According to r²SCAN+rVV10, La3AsS2 (Immm) (remark: metallic, and in good metals electrons carry most of the heat) has an electronic thermal conductivity by Wiedemann Franz at 300 K (PBEsol) of 44 W/(m K), a bulk over shear modulus of 1.80, a longitudinal sound speed of 4.95 km/s, a transverse sound speed of 2.79 km/s, a mean sound speed of 3.11 km/s, a Debye temperature of 310 K and a minimum lattice thermal conductivity of 0.66 W/(m K).
According to r²SCAN, Mn3B4 (Immm) (at 300 K) (remark: metallic, and in good metals electrons carry most of the heat; the lattice part leaves out scattering by electrons, so may be too high) has an electronic thermal conductivity by Wiedemann Franz at 300 K (PBEsol) of 22 W/(m K), a lattice thermal conductivity of 60 W/(m K), an isotopically pure lattice thermal conductivity of 61 W/(m K), a lattice thermal conductivity in 100 nm grains of 24 W/(m K), a lattice thermal diffusivity of 17 mm²/s, an isochoric heat capacity of 3.45 MJ/(m³ K) and a heat capacity weighted anharmonic linewidth percent of frequency of 0.56. Measurements on it find a thermal conductivity of 8.58 W/(m K).
According to r²SCAN, trigonal SrMgCu2Zn2 intermetallic (P-3m1, no. 164) (remark: metallic, and in good metals electrons carry most of the heat) has an electronic thermal conductivity by Wiedemann Franz at 300 K of 85 W/(m K), a bulk over shear modulus of 1.95, a longitudinal sound speed of 4.29 km/s, a transverse sound speed of 2.37 km/s, a mean sound speed of 2.64 km/s, a Debye temperature of 293 K and a minimum lattice thermal conductivity of 0.70 W/(m K).
At the r²SCAN level, hexagonal titanium cobalt silicide TiCoSi (P-62m, no. 189) (remark: metallic, and in good metals electrons carry most of the heat) shows an electronic thermal conductivity by Wiedemann Franz at 300 K (PBEsol) of 7.5 W/(m K), a bulk over shear modulus of 1.82, a longitudinal sound speed of 7.37 km/s, a transverse sound speed of 4.15 km/s, a mean sound speed of 4.62 km/s, a Debye temperature of 587 K and a minimum lattice thermal conductivity of 1.6 W/(m K).